Simulation summary

| Formula | Space group | Case | Functional | Best power factor with holes, as a mean over directions, by a model fitted to full matrix elements [μW/(cm K²)] |
|---|---|---|---|---|
| cubic ZrRhAs | F-43m | carriers: holes | a model fitted to full electron-phonon transport (PBEsol, on bands fitted to HSE06's, with spin-orbit coupling) | 22 |